When triclinic Ga7AlO12 in P-1 is calculated with DFT-r2SCAN, the percent change of axes for 1 percent of volume (a) is 0.34, the percent change of axes for 1 percent of volume (b) is 0.38 and the percent change of axes for 1 percent of volume (c) is 0.29.

We ran DFT-r2SCAN on tetragonal BaMg4Zn9 in I4/mcm and found that its plasma frequency is 2.84 eV, its rms Fermi velocity is 5.32 ×10⁵ m/s, its resistivity times mean free path is 35.3 ×10⁻¹⁶ Ω m², its lowest plasma frequency is 2.71 eV, its highest plasma frequency is 3.09 eV and its resistivity times mean free path along best axis is 31.3 ×10⁻¹⁶ Ω m².